Computed values

Mg1 S2 Se3 Te1 Zn5 (Pm)
functional: r2SCAN meta-GGA
cell volume (Z = 1): 277.3 Å³
volume per atom: 23.10 Å³

Cd4SSe2Te (P-4m2)
functional: PBEsol+D3(BJ)-ATM
cell volume V: 222.5 Å³
number of atoms in the cell: 8
volume per atom: 27.81 Å³

Cd3 Se2 Sn2 Te3 (C2/m)
functional: DFT (PBEsol)
unit cell volume: 529.5 Å³
number of atoms in the cell: 20

magnesium cadmium zinc sulfide MgCdZnS3 (R3m)
functional: PET-OMAD-S (machine-learned potential)
cell volume (hexagonal axes): 398.3 Å³
number of formula units Z: 3
volume per atom: 22.13 Å³

CaGa2Te4 (I-4)
functional: r2SCAN meta-GGA
unit cell volume (Z = 2): 480.2 Å³

HfZrSi2O8 (Pm)
functional: SevenNet-l3i5 (machine-learned potential)
cell volume V: 210.3 Å³
number of formula units Z: 1

S2 Sb2 Se1 (R-3m)
functional: r2SCAN+rVV10
volume of the conventional unit cell (hexagonal axes): 379.8 Å³
number of formula units Z: 3
volume per atom: 25.32 Å³

copper niobium oxide CuNbO3 (C2/m)
functional: MACE-MPA-0+D3(BJ) (machine-learned potential)
cell volume: 550.2 Å³
number of formula units Z: 8

Pb1 S1 Te3 Zn3 (R3m)
functional: MACE-MPA-0 (machine-learned potential)
conventional cell volume (hexagonal axes, 24 atoms): 735.5 Å³

silver oxide AgO (P21/c)
functional: r2SCAN meta-GGA
cell volume: 108.2 Å³
number of formula units Z: 4

sodium silver telluride Na5AgTe3 (I-4m2)
functional: r2SCAN+rVV10
unit cell volume: 535.0 Å³
number of formula units Z: 2

potassium barium platinum fluoride KBaPtF7 (P1)
functional: r2SCAN meta-GGA
cell volume V: 167.5 Å³
number of atoms in the cell: 10

Cu2 Mn1 S4 Sb1 (I-42m)
functional: MACE-MPA-0 (machine-learned potential)
cell volume V (Z = 2): 336.4 Å³
volume per atom: 21.03 Å³

RaSnH6 (R-3)
functional: HSE06 hybrid DFT
cell volume V (hexagonal axes): 325.2 Å³
number of formula units Z: 3
volume per atom: 13.55 Å³

As1 Hf3 N4 Te1 Zr1 (P3m1)
functional: r2SCAN meta-GGA
conventional cell volume (10 atoms): 158.5 Å³
volume per atom: 15.85 Å³

lithium magnesium yttrium sulfide Li2MgY3S6 (C2/m)
functional: DFT (PBEsol)
cell volume V (Z = 2): 460.9 Å³
volume per atom: 19.20 Å³